| formula | symmetry | case | theory | mean atomic volume [Å³/atom] |
|---|---|---|---|---|
| Cs3La3PuO8 | R-3m | - | r²SCAN+U | 22.1 |
| Tl2Hg4AlCl9 | P1 | - | HSEsol | 31.3 |
| Sr2FeUO6 | P21/c | - | r²SCAN+U | 14.1 |
| NaCaPuCl6 | P-31c | - | r²SCAN+rVV10 | 27.9 |
| CaAg4P2 | Cmmm | (001) plane strained biaxially by +0.8% | DFT (r2SCAN) | 18.5 |
| MnAu6Zn5 | P2/m | - | DFT (r2SCAN) | 15.8 |
| ordered Mg0.5Hg0.5Te | P-4m2 | (001) plane strained biaxially by -1% | B3LYP+SOC | 35.7 |
| LuPu2O4 | Fd-3m | - | DFT (r2SCAN) | 16.4 |
| ordered NbSn1.5Ge0.5 | Fdd2 | - | DFT (r2SCAN) | 21.4 |
| Zr4Rh7Si6 | Im-3m | - | DFT (r2SCAN) | 15.3 |
| B3 beryllium selenide | - | (111) plane strained biaxially by -1.2% | SevenNet-l3i5 (machine-learned potential) | 17.1 |
| PdAu6Sn | Amm2 | - | DFT (r2SCAN) | 17.7 |
| Zr4Pt7Ge6 | Im-3m | - | DFT (r2SCAN) | 16.9 |
| NaAgCdGeSe4 | I-4 | -0.5% uniaxial strain along [100] | hybrid DFT (HSE06) | 27.7 |
| Ba6SSe3Te2 | C2/m | - | DFT (r2SCAN) | 38.5 |
| ordered NbW0.25Mo0.75 | P4/mmm | - | r²SCAN+SOC | 16.7 |